{"compound": "MgCu2 on 4H-SiC(000-1)", "method": "r²SCAN", "interface energy [J/m²]": 1.57}
{"compound": "VPd3 on 3C-SiC(001)", "method": "r²SCAN", "interface energy [J/m²]": 1.09}
{"compound": "La on GaP(001)", "method": "r²SCAN", "interface energy [J/m²]": -3.21}
{"compound": "VPd3/AlSb(110)", "method": "r²SCAN", "interface energy [J/m²]": -0.62}
{"compound": "ScB2 on α-Ga2O3(11-20)", "method": "r²SCAN", "interface energy [J/m²]": -3.86}
{"compound": "RhO2 on ZnO(0001)", "method": "r²SCAN", "interface energy [J/m²]": 1.61}
{"compound": "RhTe2 on GaN(10-10)", "method": "r²SCAN", "interface energy [J/m²]": 1.62}
{"compound": "YIr on InGaP2(001)", "method": "r²SCAN", "interface energy [J/m²]": -0.60}
{"compound": "TiRh3/Si(111)", "method": "r²SCAN", "interface energy [J/m²]": -2.31}
{"compound": "ZrAs/Ge(111)", "method": "r²SCAN", "interface energy [J/m²]": 0.61}
{"compound": "Ta2AlC/CdZnTe2(001)", "method": "r²SCAN", "interface energy [J/m²]": 0.81}
{"compound": "Ta5Si3/Si(111), with O segregated at the interface", "method": "r²SCAN", "interface energy [J/m²]": 0.59}
{"compound": "WSi2/Si(100), with Te segregated at the interface", "method": "r²SCAN", "interface energy [J/m²]": 1.73}
{"compound": "TaRu/GaSb(110)", "method": "r²SCAN", "interface energy [J/m²]": 0.26}